Formula & Symmetry & System & Functional & Remark & Result \\
\hline
C$_{9}$H$_{14}$N$_{4}$O$_{4}$ & P2$_{1}$ & - & r2SCAN+rVV10 & - & electrons per atom (filled shells, N 2p) 3.6; band centre from the valence band top (filled shells, N 2p) -4.62 eV \\
Ti3MoRu2 & P4/mmm & - & HSE & - & bulk modulus 223 GPa \\
Mg$_{4}$NiO$_{5}$ & C2/m & - & r2SCAN+U & - & bulk modulus 175 GPa \\
Pb$_{2}$ZrTiO$_{6}$ & Cm & (010)-plane biaxial strain: -1.5% & DFT-LDA & - & energy relative to the unstrained cell 4.635 meV/atom; mean in-plane stress, positive in tension -3.844 GPa \\
tantalum nitride (10$\bar{1}$0) (P$\bar{6}$m2) covered by chromium(100) & - & - & r2SCAN+rVV10 & - & work of separation 4.26 J/m²; shortest distance across 1.94 Å; contact potential -1.66 eV \\
bixbyite In2O3 & Ia-3 & Zn on In's site & PBE0 & the host may rearrange around Zn_In(+1) & transition level above valence band (+1/0) 0.99 eV \\
wurtzite ZnO & P63mc & Sb on Zn's site, in the growth that favours it most & r2SCAN with HSE06 band edges & further charges may be stable & formation energy with Fermi level at valence band top (charge +3) -2.98 eV; formation energy with Fermi level at valence band top (charge +2) -1.94 eV; formation energy with Fermi level at valence band top (charge +1) -0.62 eV \\
Gd2PtAl6Si4 & R-3m & - & r²SCAN & the magnetic order is undecided & magnetic moment 1.1 μB/atom \\
DyPtP(10$\bar{1}$1) & P$\bar{6}$m2 & Pt-terminated, with Dy beneath and, on the other side, P-terminated, with Dy beneath & r²SCAN & - & mean surface energy 1.24 J/m²; mean tensile surface stress averaged over directions 0.5 N/m \\
skutterudite Rh$_{2}$Ge$_{3}$Se$_{3}$ & - & V$_\text{Rh}$, 18f site, fractional coordinates 0.0, 0.5, 0.25 & r2SCAN with HSE06 band edges & - & zero phonon line (electron capture at charge -1) 0.50 eV; relaxation energy (electron capture at charge -1) 0.12 eV; mean phonon energy (electron capture at charge -1) 18 meV; lower bound on the Huang Rhys factor (electron capture at charge -1) 6.8; classical barrier to nonradiative capture (electron capture at charge -1) 0.30 eV; emission peak if radiative (electron capture at charge -1) 0.38 eV \\
IrNi$_{4}$Zn$_{5}$ & P4/mmm & - & GGA-PBEsol & - & lowest optical phonon at the zone centre (negative if imaginary) 73.11 cm⁻¹ \\
Hf$_{3}$PdO & Cmcm & - & r2SCAN+rVV10 & - & theoretical band gap 0.0 eV \\
ScTi3N & Pm-3m & no spin & r²SCAN & - & volume 15 Å³/atom \\
NaBrF6 & R-3m & - & GGA-PBEsol & - & hole mass (harmonic mean over directions) 4.055 m_e \\
cubic pyrochlore AgSbO$_{3}$ & - & CB electrons & r2SCAN + spin-orbit coupling & The undoped crystal's own electrons and holes change the coefficient by 10 μV/K or more up to 10¹⁸ per cm³ at 900 K, and the second set's often at heavier doping and lower temperature too. Those values hang on the gap, and on giving electrons and holes the same relaxation time. r2SCAN usually makes a gap too narrow. HSE06 gives these bands a gap of 2.00 eV & highest power factor over relaxation time (300 K) 2.1 ×10¹⁰ W/(m K² s); highest power factor over relaxation time (600 K) 5.8 ×10¹⁰ W/(m K² s); highest power factor over relaxation time (900 K) 10 ×10¹⁰ W/(m K² s) \\
Co$_{3}$MnTe$_{4}$ & P$\bar{4}$3m & - & r²SCAN & - & states at the Fermi level per eV per atom of its element (Co 3d) 0.29; states at the Fermi level per eV per atom of its element (Mn 3d) 0.034; states at the Fermi level per eV per atom of its element (Te 5s) 0.002; states at the Fermi level per eV per atom of its element (Te 5p) 0.048 \\
Sr5Pt2Sn & I4/mcm & - & r²SCAN & - & wavelength (dip in reflectance) 430 nm; reflectance (dip in reflectance) 35 % \\
TaW & P4/nmm & - & r²SCAN & metallic, and in good metals electrons carry most of the heat & bulk over shear modulus 2.48; longitudinal sound speed 4.66 km/s; transverse sound speed 2.39 km/s; mean sound speed 2.68 km/s; Debye temperature 311 K; minimum lattice thermal conductivity 0.80 W/(m K) \\
CaRu$_{2}$GaC & Cmcm & - & r²SCAN & - & elastic constant (C44) 46.8 GPa; elastic constant (C55) 63.6 GPa; elastic constant (C66) 48.1 GPa \\
Ti$_{5}$Sb$_{3}$ & Pnma & - & r²SCAN & - & resistivity times mean free path along worst axis 58.8 ×10⁻¹⁶ Ω m² \\
HfPd$_{5}$ & Cmmm & - & r²SCAN & without LO-TO splitting & highest zone-center phonon 201 cm-1 \\
LaY$_{3}$Al$_{8}$ & R3m & - & r²SCAN & - & states at the Fermi level per eV per atom of its element (La 5d) 1.07; states at the Fermi level per eV per atom of its element (La 4f) 0.089; states at the Fermi level per eV per atom of its element (Y 4d) 1.03; states at the Fermi level per eV per atom of its element (Al 3p) 0.39 \\
SrBeF4 & P21/c & - & HSE & - & theoretical band gap 10.1 eV \\
In2Al2P3As & P-4m2 & - & DFT-LDA & - & volume 23 Å³/atom \\
CsNa$_{3}$Hg & P2$_{1}$/m & - & r²SCAN & - & colour CIELAB (L*) 89; colour CIELAB (a*) -1; colour CIELAB (b*) -1; colour CIELAB (C*) 1 \\
Al$_{6}$Ge$_{5}$ & R$\bar{3}$c & at T = 600 K & r²SCAN & - & frequency below which heat is carried in 100 nm grains (50%) 50 cm-1; frequency below which heat is carried in 100 nm grains (90%) 118 cm-1 \\
lithium silver iridium chloride Li2AgIrCl6 & No. 164 & - & SCAN & - & electron effective mass 1.28 m_e \\
NpB$_{6}$ & P4/mmm & - & r²SCAN & - & largest spin moment on one atom 3.917 μB \\
Dy2O3 & P-3m1 & (0001) surface, ending in O over Dy, from the bulk band edges & HSE & 4f levels left out & surface ionization energy 7.2 eV \\
Ba$_{2}$Rh$_{4}$Ge$_{5}$ & Cmcm & - & r²SCAN & - & resistivity times mean free path along worst axis 144 ×10⁻¹⁶ Ω m² \\
Be$_{3}$TeO$_{6}$ & R$\bar{3}$ & - & HSE & - & theoretical least direct gap 3.89 eV \\
Sr$_{2}$CaNpN$_{4}$ & Fmm2 & - & r²SCAN & - & largest spin moment within a sphere 1.05 μB \\